Computed values

r2SCAN+rVV10 predicts that AgIn2Te3I (space group Cm) has a cell volume of 505.8 Å³ and a number of atoms in the cell of 14. rev-vdW-DF2 gives BaThS4 (space group No. 4) a cell volume (12 atoms) of 291.5 Å³. PBEsol predicts that FeCo2PdB4 (space group No. 2) has a unit cell volume of 131.1 Å³, a number of atoms in the cell of 16 and a volume per atom of 8.196 Å³. HSE06 predicts that 3R delafossite YCuO2 has a unit cell volume (hexagonal axes) of 184.0 Å³ and a number of formula units Z of 3. PBE0 gives zinc metagermanate ilmenite a cell volume (hexagonal axes, Z = 6) of 296.1 Å³. SevenNet-0 (machine-learned potential) predicts that HfTa2O6 (space group No. 164) has a cell volume V of 95.59 Å³ and a number of formula units Z of 1. r²SCAN gives TiVSi4 (space group C2/m) a unit cell volume (Z = 4) of 323.7 Å³. rigid-ion Morse (force field) gives magnesium metasilicate (space group No. 155) a unit cell volume (hexagonal axes) of 273.1 Å³ and a number of atoms in the cell of 30.